We ran DFT (r2SCAN) on Ba$_5$Ru$_2$O$_9$Cl$_2$ [P6$_3$/mmc, No. 194] (T/K = 300) and found that its κ$_L$ along a in a single 100 nm grain is 1.2 W/mK, its lattice contribution to the thermal conductivity along b within one grain of size 100 nm is 1.2 W/mK and its single-grain lattice thermal conductivity κ$_l$ (c axis, 100 nm grain) is 0.59 W/mK.